Within r²SCAN shifted to the HSE06 gap, Nb$_{2}$NpO$_{8}$ (space group C2/m) is found to have an onset of direct absorption at 1 per μm of 4.53 eV, a computed onset above band gap of 0.89 eV, an onset of direct absorption at 10 per μm of 4.90 eV, a direct absorption at 589 nm of 0.00 per μm and an efficiency of an ideal solar cell 0.5 μm thick by direct absorption of 0.0 %.
Ga$_{3}$Mg$_{2}$Mn (space group R-3m) was studied in HSE, where its net magnetic moment equals 0.0 μB per atom.
Within r²SCAN+rVV10 with HSE06 band edges, a film of antifluorite Rh$_{2}$P (111) on cubic BAs (111)B (remark: this method failed a lab check: a barrier's change between two metals on one substrate) is found to have an electron barrier of 1.56 eV and a hole barrier of 0.20 eV.
Cd vacancy in Cd3Te2Se (space group Cc) (site 4a at 0.02 0.42 0.02) was studied in r²SCAN+rVV10 with HSE06 band edges, where its transition level above valence band (+2/0) equals 0.13 eV, its transition level below conduction band (+2/0) equals 1.34 eV, its transition level above valence band (-1/-2) equals 0.83 eV and its transition level below conduction band (-1/-2) equals 0.64 eV.
KAc2UO6 (space group Pnnm) was studied in r²SCAN+U, where its electrons per atom (filled shells, K 3p) equals 5.9, its band centre from the valence band top (filled shells, K 3p) equals -13.78 eV, its electrons per atom (filled shells, Ac 6d) equals 1.1, its band centre from the valence band top (filled shells, Ac 6d) equals -3.21 eV, its electrons per atom (filled shells, Ac 5f) equals 0.4 and its band centre from the valence band top (filled shells, Ac 5f) equals -2.62 eV.
Within HSE, Ge$_{7}$Pb (space group I-42m) is found to have a formation energy of 0.1 eV per atom.
Si on Hf's site next to interstitial O in HfZrO4 (space group Pc) (an ordered alloy) was studied in r²SCAN, where its transition level above valence band (+2/0) equals 0.42 eV and its transition level above valence band (0/-2) equals 1.41 eV.
C$_{6}$H$_{14}$N$_{4}$ (space group C2/c) was studied in r²SCAN+rVV10, where its elastic constant (C46) equals -4.2 GPa.